Simulation summary

* GdBiCu2O2S2 in #99: r2SCAN electron mass (in the ab plane) 0.23 m_e, electron mass (along c) 0.71 m_e
* C18H18Cl2N2 in #14: r2SCAN+rVV10 electron mass (along b) 2.1 m_e, electron mass (at 21° from [101]) 7.1 m_e, electron mass (at 21° from [10−1]) 37 m_e